Fe2Pd3Cu3 (Immm, No. 71) by r²SCAN -> mean Bader basin volume (Fe) 11.2 Å³, mean Bader basin volume (Pd) 15.9 Å³, mean Bader basin volume (Cu) 11.4 Å³
MgPd4In (Cmmm, No. 65) by r²SCAN -> mean Bader basin volume (Mg) 5.4 Å³, mean Bader basin volume (Pd) 18.6 Å³, mean Bader basin volume (In) 15.8 Å³
Y2SnC (R-3m, No. 166) by r²SCAN -> mean Bader basin volume (Y) 15.8 Å³, mean Bader basin volume (Sn) 37.9 Å³, mean Bader basin volume (C) 20.5 Å³
Cs8As2Se (Immm, No. 71) by r2SCAN+rVV10 -> mean Bader basin volume (Cs) 39.0 Å³, mean Bader basin volume (As) 53.5 Å³, mean Bader basin volume (Se) 49.4 Å³